Calculated properties

With r2SCAN, we obtain for LaNi2 (P6/mmm) a plasma frequency of 3.00 eV, an rms electron group velocity at EF of 4.04 ×10⁵ m/s, a ρλ of 23.9 ×10⁻¹⁶ Ω m², a lowest plasma frequency ωp of 2.99 eV, a max. plasma freq. of 3.00 eV and a ρλ product along the best axis of 22.9 ×10⁻¹⁶ Ω m².
With r2SCAN, we obtain for ScTi3Co4 (P4/mmm) a plasma frequency of 4.14 eV, an rms electron group velocity at EF of 4.49 ×10⁵ m/s, a ρλ of 13.4 ×10⁻¹⁶ Ω m², a lowest plasma frequency ωp of 4.11 eV, a max. plasma freq. of 4.19 eV and a ρλ product along the best axis of 13.4 ×10⁻¹⁶ Ω m².
With r2SCAN, we obtain for Al₂BiPd₈ (Cm) a plasma frequency of 4.11 eV, an rms electron group velocity at EF of 5.05 ×10⁵ m/s, a ρλ of 15.5 ×10⁻¹⁶ Ω m², a lowest plasma frequency ωp of 3.82 eV, a max. plasma freq. of 4.58 eV and a ρλ product along the best axis of 12.9 ×10⁻¹⁶ Ω m².
With r2SCAN, we obtain for Hf3Ni2Cu (Cmmm) a plasma frequency of 4.79 eV, an rms electron group velocity at EF of 3.99 ×10⁵ m/s, a ρλ of 8.93 ×10⁻¹⁶ Ω m², a lowest plasma frequency ωp of 4.52 eV, a max. plasma freq. of 5.25 eV and a ρλ product along the best axis of 7.46 ×10⁻¹⁶ Ω m².
Calculations on Ba₂In₃SnZn₄ (P4̄m2) with r2SCAN yield a plasma frequency of 4.76 eV, an rms electron group velocity at EF of 7.45 ×10⁵ m/s, a ρλ of 16.8 ×10⁻¹⁶ Ω m², a lowest plasma frequency ωp of 3.40 eV, a max. plasma freq. of 5.31 eV and a ρλ product along the best axis of 13.4 ×10⁻¹⁶ Ω m².
Calculations on Au₇GaSb₂Sn₂ (I4/mmm) with r2SCAN yield a plasma frequency of 6.20 eV, an rms electron group velocity at EF of 9.24 ×10⁵ m/s, a ρλ of 12.4 ×10⁻¹⁶ Ω m², a lowest plasma frequency ωp of 3.45 eV, a max. plasma freq. of 7.19 eV and a ρλ product along the best axis of 9.47 ×10⁻¹⁶ Ω m².
Calculations on CoIrLa₈Ni₂ (P2/m) with r2SCAN yield a plasma frequency of 2.32 eV, an rms electron group velocity at EF of 3.00 ×10⁵ m/s, a ρλ of 29.7 ×10⁻¹⁶ Ω m², a lowest plasma frequency ωp of 1.95 eV, a max. plasma freq. of 2.76 eV and a ρλ product along the best axis of 22.0 ×10⁻¹⁶ Ω m².
With r2SCAN, we obtain for SbZnZr₄ (P4/mcc) a plasma frequency of 2.98 eV, an rms electron group velocity at EF of 2.96 ×10⁵ m/s, a ρλ of 17.7 ×10⁻¹⁶ Ω m², a lowest plasma frequency ωp of 2.86 eV, a max. plasma freq. of 3.21 eV and a ρλ product along the best axis of 17.2 ×10⁻¹⁶ Ω m².
With r2SCAN, we obtain for Nb₅Ru₆Ta (Cmmm) a plasma frequency of 5.25 eV, an rms electron group velocity at EF of 4.37 ×10⁵ m/s, a ρλ of 8.61 ×10⁻¹⁶ Ω m², a lowest plasma frequency ωp of 4.94 eV, a max. plasma freq. of 5.50 eV and a ρλ product along the best axis of 8.23 ×10⁻¹⁶ Ω m².
Calculations on Au₄Ga₃La₂Pd (P4̄m2) with r2SCAN yield a plasma frequency of 4.54 eV, an rms electron group velocity at EF of 5.33 ×10⁵ m/s, a ρλ of 14.0 ×10⁻¹⁶ Ω m², a lowest plasma frequency ωp of 3.21 eV, a max. plasma freq. of 5.08 eV and a ρλ product along the best axis of 11.3 ×10⁻¹⁶ Ω m².
With r2SCAN, we obtain for Mg₂Zr (Cmcm) a plasma frequency of 4.22 eV, an rms electron group velocity at EF of 4.78 ×10⁵ m/s, a ρλ of 14.3 ×10⁻¹⁶ Ω m², a lowest plasma frequency ωp of 3.59 eV, a max. plasma freq. of 4.57 eV and a ρλ product along the best axis of 12.3 ×10⁻¹⁶ Ω m².
With r2SCAN, we obtain for Al₂CuGaHf₃Rh₂ (Amm2) a plasma frequency of 3.49 eV, an rms electron group velocity at EF of 5.73 ×10⁵ m/s, a ρλ of 25.0 ×10⁻¹⁶ Ω m², a lowest plasma frequency ωp of 1.60 eV, a max. plasma freq. of 5.52 eV and a ρλ product along the best axis of 10.6 ×10⁻¹⁶ Ω m².
Calculations on CoRuSnZr (F4̄3m) with r2SCAN yield a plasma frequency of 2.99 eV, an rms electron group velocity at EF of 3.99 ×10⁵ m/s and a ρλ of 23.4 ×10⁻¹⁶ Ω m².
Calculations on Ca3Co2Ge4 (C2/m) with r2SCAN yield a plasma frequency of 1.82 eV, an rms electron group velocity at EF of 2.29 ×10⁵ m/s, a ρλ of 37.1 ×10⁻¹⁶ Ω m², a lowest plasma frequency ωp of 1.53 eV, a max. plasma freq. of 2.09 eV and a ρλ product along the best axis of 28.3 ×10⁻¹⁶ Ω m².
With r2SCAN, we obtain for CaGe₂Zn (P2₁/m) a plasma frequency of 4.72 eV, an rms electron group velocity at EF of 9.21 ×10⁵ m/s, a ρλ of 22.1 ×10⁻¹⁶ Ω m², a lowest plasma frequency ωp of 2.88 eV, a max. plasma freq. of 5.96 eV and a ρλ product along the best axis of 16.1 ×10⁻¹⁶ Ω m².
With r2SCAN, we obtain for Nb5W4Fe (P4/mmm) a plasma frequency of 5.48 eV, an rms electron group velocity at EF of 5.81 ×10⁵ m/s, a ρλ of 10.5 ×10⁻¹⁶ Ω m², a lowest plasma frequency ωp of 4.01 eV, a max. plasma freq. of 6.08 eV and a ρλ product along the best axis of 8.57 ×10⁻¹⁶ Ω m².
Calculations on LuRuGa2 (P21/m) with r2SCAN yield a plasma frequency of 3.55 eV, an rms electron group velocity at EF of 4.42 ×10⁵ m/s, a ρλ of 18.3 ×10⁻¹⁶ Ω m², a lowest plasma frequency ωp of 3.16 eV, a max. plasma freq. of 4.18 eV and a ρλ product along the best axis of 12.8 ×10⁻¹⁶ Ω m².
With r2SCAN, we obtain for MnRh₆Ti₅ (P2/m) a plasma frequency of 2.94 eV, an rms electron group velocity at EF of 2.60 ×10⁵ m/s, a ρλ of 16.3 ×10⁻¹⁶ Ω m², a lowest plasma frequency ωp of 2.41 eV, a max. plasma freq. of 3.48 eV and a ρλ product along the best axis of 11.8 ×10⁻¹⁶ Ω m².
With r2SCAN, we obtain for MgNbPt₆ (P4/mmm) a plasma frequency of 3.36 eV, an rms electron group velocity at EF of 3.73 ×10⁵ m/s, a ρλ of 18.6 ×10⁻¹⁶ Ω m², a lowest plasma frequency ωp of 3.10 eV, a max. plasma freq. of 3.48 eV and a ρλ product along the best axis of 17.7 ×10⁻¹⁶ Ω m².
Calculations on BSe₂Y₃ (Fddd) with r2SCAN yield a plasma frequency of 0.93 eV, an rms electron group velocity at EF of 2.26 ×10⁵ m/s, a ρλ of 178 ×10⁻¹⁶ Ω m², a lowest plasma frequency ωp of 0.87 eV, a max. plasma freq. of 0.99 eV and a ρλ product along the best axis of 170 ×10⁻¹⁶ Ω m².
With r2SCAN, we obtain for La6Cu2C (P21/c) a plasma frequency of 1.92 eV, an rms electron group velocity at EF of 2.26 ×10⁵ m/s, a ρλ of 32.0 ×10⁻¹⁶ Ω m², a lowest plasma frequency ωp of 1.65 eV, a max. plasma freq. of 2.13 eV and a ρλ product along the best axis of 27.2 ×10⁻¹⁶ Ω m².
With r2SCAN, we obtain for Ti6AuAl5 (P2/m) a plasma frequency of 2.34 eV, an rms electron group velocity at EF of 2.43 ×10⁵ m/s, a ρλ of 24.4 ×10⁻¹⁶ Ω m², a lowest plasma frequency ωp of 2.13 eV, a max. plasma freq. of 2.60 eV and a ρλ product along the best axis of 21.1 ×10⁻¹⁶ Ω m².
With r2SCAN, we obtain for CuGeMgPd (F4̄3m) a plasma frequency of 6.82 eV, an rms electron group velocity at EF of 9.81 ×10⁵ m/s and a ρλ of 10.6 ×10⁻¹⁶ Ω m².
Calculations on LaSr₂Te₃ (P3̄m1) with r2SCAN+rVV10 yield a plasma frequency of 2.62 eV, an rms electron group velocity at EF of 5.39 ×10⁵ m/s, a ρλ of 39.2 ×10⁻¹⁶ Ω m², a lowest plasma frequency ωp of 1.30 eV, a max. plasma freq. of 3.07 eV and a ρλ product along the best axis of 28.6 ×10⁻¹⁶ Ω m².